First-principles data

tetragonal V3As2 [P4/m, no. 83]; GGA-PBE; volume of the conventional unit cell (20 atoms) 292.8 Å³
rhombohedral LuGaO3 [R-3c, no. 167]; MACE-MPA-0 (machine-learned potential); volume of the conventional unit cell (hexagonal axes) 328.9 Å³; number of formula units Z 6